{"compound": "BaZn4GeAs2", "space_group": "P4/mmm, No. 123", "method": "r2SCAN", "E_f [eV per atom]": -0.5}
{"compound": "CsTaN2", "space_group": "I-42d, No. 122", "method": "r²SCAN+rVV10", "E_f [eV per atom]": -1.2}
{"compound": "a-Si0.7Al0.3O1.85", "method": "r2SCAN", "remark": "a learned potential made the glass", "formation energy [eV per atom]": -2.941}
{"compound": "CdAlSbTe", "space_group": "R3m", "system": "temperature: 300, carriers: holes, doping: 19", "method": "r2SCAN", "AMSET hole mobility along the second-best axis at 300 K [cm2/V·s]": 201, "ratio of POP to total scattering rate for holes in the pristine crystal at T = 300 K [%]": 95, "hole POP scattering rate at 300 K (undoped crystal) [per ps]": 29.8, "AMSET-calculated mobility at 300 K for a hole concentration of 10¹⁹ cm⁻³ [cm2/V·s]": 124, "p-type conductivity at p = 10¹⁹ cm⁻³ and 300 K (AMSET) [S/cm]": 199, "doping-optimised p-type AMSET power factor along the most favourable axis at 300 K [μW/(cm K²)]": 18.8}